Compound  Symmetry  Theory  Remark  Result
MoMn2C  No. 20  r2SCAN  -  cell volume 192.3 Å³; number of atoms in the cell 16
BaCoSnSe4  No. 82  PBE  -  unit cell volume (Z = 2) 432.6 Å³
Li4AgCuSb2  No. 160  SevenNet-l3i5 (machine-learned potential)  -  volume of the unit cell (hexagonal axes, 24 atoms) 412.9 Å³
K2Si5S11  No. 1  r²SCAN+rVV10  -  cell volume V (Z = 1) 431.8 Å³; volume per atom 23.99 Å³
VZrCN  No. 123  PBEsol  doubtful  conventional cell volume (Z = 1) 42.71 Å³; volume per atom 10.68 Å³
K2AgSbS4  No. 70  PET-MAD-S 1.6 (machine-learned potential)  -  unit-cell volume 1841 Å³; number of formula units Z 8; volume per atom 28.77 Å³
Sr2Ru4Ge2AsP  No. 38  AM05  -  unit cell volume 365.5 Å³; number of formula units Z 2
HfZr2TaN  P4/mmm  r2SCAN  -  cell volume V 89.65 Å³; number of atoms in the cell 5
La2SiO5  No. 15  PBEsol  -  unit cell volume (96 atoms) 1545 Å³; volume per atom 16.09 Å³
Li2Mg6Au  No. 164  r2SCAN  -  cell volume (Z = 1) 176.0 Å³; volume per atom 19.56 Å³
AlVO4  No. 65  PW91  -  cell volume 114.7 Å³; number of atoms in the cell 12
V2Cr2C3  No. 12  r2SCAN  -  unit cell volume (14 atoms) 136.1 Å³
rock-salt LaAs  Fm-3m  r2SCAN  -  cell volume (Z = 4) 238.5 Å³
ordered HgTe0.25Se0.25S0.5  No. 8  SevenNet-l3i5 (machine-learned potential)  -  volume of the conventional unit cell 484.5 Å³; number of atoms in the cell 16
InGe3N3  No. 147  r2SCAN  -  conventional cell volume (Z = 8) 889.8 Å³; volume per atom 15.89 Å³
ordered HfGe0.5Si0.5O4  No. 12  LAK  -  conventional cell volume (24 atoms) 255.6 Å³; volume per atom 10.65 Å³
Zn7S6Se  No. 44  PBEsol  -  unit cell volume (28 atoms) 550.6 Å³
TiGe  P4/mmm  r2SCAN  -  unit cell volume (Z = 1) 31.36 Å³; volume per atom 15.68 Å³
Ca2CdZnSe4  No. 42  BEEF-vdW  -  unit cell volume 1011 Å³; number of formula units Z 4
Cs2NaVO4  No. 11  r2SCAN  -  cell volume V 310.1 Å³; number of formula units Z 2
Ba4Se3  No. 166  rev-vdW-DF2  -  conventional cell volume (hexagonal axes, Z = 3) 884.5 Å³
BiAlO3  Cm  revPBE0  -  cell volume (Z = 2) 122.2 Å³
Ba2CuCr2F14  C2/c  r²SCAN+U  -  cell volume V (76 atoms) 1074 Å³
Mg2HgCdTe4  No. 121  r²SCAN+rVV10  -  unit-cell volume 546.6 Å³; number of formula units Z 2; volume per atom 34.16 Å³